Simulation summary

## Y2PtTe (R-3m), (11-20) surface, 10.2 Å film
HISS results
work function: 3.4 eV

## VO2(021) slab (#61), terminated by 2 O over 2 V
DFT (r2SCAN) results
work function: 5.6 eV
experiment: VO2 (P21/c): work function = 4.81 eV

## PrPdSb(0001) slab (#194)
DFT (r2SCAN) results
work function: 2.0 eV

## BaMgGe(001) slab (#129), terminated by Ba over Ge
DFT (r2SCAN) results
work function: 1.6 eV